Task: estimate the r2SCAN with HSE06's shift result for a-Ge–Se–S (24 at.% Ge, 65 at.% Se and 11 at.% S) (remark: a learned potential made the glass; this method failed a lab check: Tauc gap, between like materials).
Answer: calculated Tauc-plot optical bandgap 1.813 eV